Simulation summary

| Formula | Space group | Case | Functional | Remark | Result |
|---|---|---|---|---|---|
| CaRuAl₂ | #123 | - | PBEsol+DMFT | - | coefficient of the T-linear term in the electronic heat capacity 3.636 mJ/(mol K²) |
| baddeleyite-type LuOF | - | element: F | r²SCAN+rVV10, harmonic | - | upper edge divided by lower edge of the lowest-frequency gap in the r2SCAN phonon spectrum (set to 1 without a gap) 1.08; phonon zero-point energy computed with the r2SCAN functional 55.1 meV atom⁻¹; vibrational contribution to the entropy at 298 K using the r²SCAN functional 69.3 J/(mol K); mean vibration frequency of fluorine atoms with the r²SCAN meta-GGA 274 cm^-1; ⟨F⟩_F (r²SCAN) 99 N/m; single-axis r.m.s. atomic displacement √⟨u²⟩ of F at T = 0 K (r2SCAN meta-GGA) 0.0639 angstrom |
| CuMo₆Se₈ Chevrel phase | - | - | r²SCAN | - | hull distance 62 meV atom⁻¹; cohesive energy Ec 4.40 eV/atom; Fermi-level density of states 0.66 per eV per atom; band-structure Sommerfeld coefficient γ_band 23.2 mJ/(mol K²); ρ 6.84 g/cm^3 |
| Cr₃PdN | #221 | - | PBEsol+DMFT | - | coefficient of the T-linear term in the electronic heat capacity 34.620 mJ/(mol K²) |
| Sr₂Mg₃Pt₂ | #12 | - | r²SCAN | - | hull distance 27 meV atom⁻¹; cohesive energy Ec 3.55 eV/atom; Fermi-level density of states 0.45 per eV per atom; band-structure Sommerfeld coefficient γ_band 7.42 mJ/(mol K²); ρ 6.18 g/cm^3; E_form (SOC) -0.656 eV/atom |
| YPt4Al | Cmmm | - | r²SCAN | - | hull distance 42 meV atom⁻¹; cohesive energy Ec 6.14 eV/atom; Fermi-level density of states 0.30 per eV per atom; band-structure Sommerfeld coefficient γ_band 4.26 mJ/(mol K²); ρ 14.15 g/cm^3; E_form (SOC) -1.041 eV/atom |
| AgCuPdF6 | P42nm | - | r²SCAN | - | isochoric heat capacity CV at T = 50 K 47.7 J/(mol K); isochoric heat capacity CV at T = 100 K 112.5 J/(mol K); isochoric heat capacity CV at T = 200 K 177.3 J/(mol K); isochoric heat capacity CV at T = 298 K 200.7 J/(mol K); isochoric heat capacity CV at T = 600 K 217.8 J/(mol K); isochoric heat capacity CV at T = 1000 K 222.3 J/(mol K) |
| RhTi6S12 | C2/m | - | r²SCAN | - | hull distance 1 meV atom⁻¹; cohesive energy Ec 5.08 eV/atom; Fermi-level density of states 0.29 per eV per atom; band-structure Sommerfeld coefficient γ_band 13.1 mJ/(mol K²); ρ 3.71 g/cm^3 |
| CsNbCl3 | P63/mmc | - | PBEsol+DMFT | - | coefficient of the T-linear term in the electronic heat capacity 6.460 mJ/(mol K²) |
| Ba₂CoTiO₆ | #12 | - | r²SCAN+U | - | isochoric heat capacity CV at T = 50 K 41 J/(mol K); isochoric heat capacity CV at T = 100 K 95 J/(mol K); isochoric heat capacity CV at T = 200 K 166 J/(mol K); isochoric heat capacity CV at T = 298 K 201 J/(mol K); isochoric heat capacity CV at T = 600 K 235 J/(mol K); isochoric heat capacity CV at T = 1000 K 244 J/(mol K) |
| NaGe2N3 | Cmc21 | - | r²SCAN | - | isochoric heat capacity CV at T = 50 K 10.8 J/(mol K); isochoric heat capacity CV at T = 100 K 41.4 J/(mol K); isochoric heat capacity CV at T = 200 K 82.8 J/(mol K); isochoric heat capacity CV at T = 298 K 106.2 J/(mol K); isochoric heat capacity CV at T = 600 K 134.4 J/(mol K); isochoric heat capacity CV at T = 1000 K 144.0 J/(mol K) |
| Sr4Au5Zn2 | P2/m | - | r²SCAN | - | hull distance 58 meV atom⁻¹; cohesive energy Ec 3.13 eV/atom; Fermi-level density of states 0.43 per eV per atom; band-structure Sommerfeld coefficient γ_band 11.1 mJ/(mol K²); ρ 8.46 g/cm^3; E_form (SOC) -0.650 eV/atom |
| Sr₂B₂O₅ | #14 | - | r²SCAN | - | isochoric heat capacity CV at T = 50 K 29.7 J/(mol K); isochoric heat capacity CV at T = 100 K 74.7 J/(mol K); isochoric heat capacity CV at T = 200 K 121.5 J/(mol K); isochoric heat capacity CV at T = 298 K 148.5 J/(mol K); isochoric heat capacity CV at T = 600 K 191.7 J/(mol K); isochoric heat capacity CV at T = 1000 K 210.6 J/(mol K) |
| Ca12Bi4N3Se | Im-3m | - | r²SCAN+rVV10 | - | hull distance 63 meV atom⁻¹; cohesive energy Ec 3.94 eV/atom; Fermi-level density of states 0.16 per eV per atom; band-structure Sommerfeld coefficient γ_band 7.4 mJ/(mol K²); ρ 4.75 g/cm^3; E_form (SOC) -1.233 eV/atom |
| melt-quenched amorphous Ta₈₀Ni₂₀ (at.%) | - | - | r²SCAN | a learned potential made the glass; some cells are partly ordered | DOS(EF) 0.83 per eV per atom; bare band specific-heat coefficient γb 2.4 ×10⁻⁴ k_B/K per atom |
| NiRuIr₄ | #47 | - | r²SCAN | - | hull distance 39 meV atom⁻¹; cohesive energy Ec 6.57 eV/atom; Fermi-level density of states 0.98 per eV per atom; band-structure Sommerfeld coefficient γ_band 13.92 mJ/(mol K²); ρ 18.98 g/cm^3; E_form (SOC) -0.007 eV/atom |
| Ho2O2Se | P-3m1 | - | r²SCAN | - | isochoric heat capacity CV at T = 50 K 26.0 J/(mol K); isochoric heat capacity CV at T = 100 K 59.0 J/(mol K); isochoric heat capacity CV at T = 200 K 93.0 J/(mol K); isochoric heat capacity CV at T = 298 K 107.5 J/(mol K); isochoric heat capacity CV at T = 600 K 120.0 J/(mol K); isochoric heat capacity CV at T = 1000 K 123.0 J/(mol K) |
| TiNiCo₆ | #123 | P4/mmm chemical order, 33% hetero-pairs | PBEsol+DMFT | - | coefficient of the T-linear term in the electronic heat capacity 76.464 mJ/(mol K²) |
| Zr₂VFe₃ | #166 | external pressure of 12 GPa | PBEsol+DMFT | - | coefficient of the T-linear term in the electronic heat capacity 39.732 mJ/(mol K²) |
| glassy Ga₇Se₉₃ | - | - | r²SCAN+rVV10 | a learned potential made the glass | vibrational entropy at 300 K 5.29 k_B per atom; zero-point vibrational energy 24.6 meV atom⁻¹ |
| NH4AlF4 | P42/mbc | - | r²SCAN+rVV10 | - | vibrational entropy at 50 K 8 J/(mol K); vibrational entropy at 100 K 31 J/(mol K); vibrational entropy at 200 K 86 J/(mol K); vibrational entropy at 298 K 135 J/(mol K); vibrational entropy at 600 K 245 J/(mol K); vibrational entropy at 1000 K 343 J/(mol K) |
| Rh₃B₂ | #43 | - | r²SCAN | - | hull distance 46 meV atom⁻¹; cohesive energy Ec 6.07 eV/atom; Fermi-level density of states 0.47 per eV per atom; band-structure Sommerfeld coefficient γ_band 5.55 mJ/(mol K²); ρ 9.48 g/cm^3 |
| TiMo₃SSe₇ | #6 | - | PBEsol+DMFT | - | coefficient of the T-linear term in the electronic heat capacity 9.58 mJ/(mol K²) |
| Fe₃Ir | #71 | - | r²SCAN | - | hull distance 7 meV atom⁻¹; cohesive energy Ec 5.44 eV/atom; Fermi-level density of states 0.38 per eV per atom; band-structure Sommerfeld coefficient γ_band 3.60 mJ/(mol K²); ρ 11.76 g/cm^3; E_form (SOC) -0.158 eV/atom |